Calculated properties

* Pb$_{4}$MgTiNb$_{2}$O$_{12}$ (#25): r2SCAN with spin–orbit coupling spin-orbit-induced spin splitting in the valence band 14 meV, spin-splitting parameter α of the valence band 0.42 eV Å, magnitude of the conduction-band spin splitting 0.00 meV
* PtIr$_{2}$(NH$_{3}$)$_{10}$Cl$_{10}$ (#12): r2SCAN with spin–orbit coupling spin-orbit-induced spin splitting in the valence band 0.00 meV, spin-splitting parameter α of the valence band 0.00 eV Å, magnitude of the conduction-band spin splitting 0.00 meV, spin-splitting coefficient α$_{CB}$ 0.00 eV Å
* CaLaO(BO$_{3}$) (#62): r2SCAN with spin–orbit coupling spin-orbit-induced spin splitting in the valence band 0.00 meV, spin-splitting parameter α of the valence band 0.00 eV Å, magnitude of the conduction-band spin splitting 0.00 meV, spin-splitting coefficient α$_{CB}$ 0.00 eV Å
* Ba$_{2}$LuAg$_{5}$S$_{6}$ (#12): r2SCAN with spin–orbit coupling spin-orbit-induced spin splitting in the valence band 0.00 meV, spin-splitting parameter α of the valence band 0.00 eV Å, magnitude of the conduction-band spin splitting 0.00 meV, spin-splitting coefficient α$_{CB}$ 0.00 eV Å
* ZrHTeBr (#160): r2SCAN with spin–orbit coupling spin-orbit-induced spin splitting in the valence band 200 meV, magnitude of the conduction-band spin splitting 41 meV
* In2WO4 (P-3m1): r2SCAN with spin–orbit coupling spin-orbit-induced spin splitting in the valence band 0.00 meV, spin-splitting parameter α of the valence band 0.00 eV Å, magnitude of the conduction-band spin splitting 0.00 meV, spin-splitting coefficient α$_{CB}$ 0.00 eV Å
* Ba$_{2}$AlTaO$_{6}$ (#225): r2SCAN with spin–orbit coupling spin-orbit-induced spin splitting in the valence band 0.00 meV, spin-splitting parameter α of the valence band 0.00 eV Å, conduction-band spin-orbit splitting Δ$_{SO}$ 0.34 eV, magnitude of the conduction-band spin splitting 0.00 meV, spin-splitting coefficient α$_{CB}$ 0.00 eV Å
* RbSi3As3 (Pbam): r2SCAN with spin–orbit coupling spin-orbit-induced spin splitting in the valence band 0.00 meV, spin-splitting parameter α of the valence band 0.00 eV Å, magnitude of the conduction-band spin splitting 0.00 meV, spin-splitting coefficient α$_{CB}$ 0.00 eV Å